{"compound": "Ba7Cu3", "space_group": "#186", "method": "r²SCAN", "electron population outside the atomic regions per formula unit": 0.10}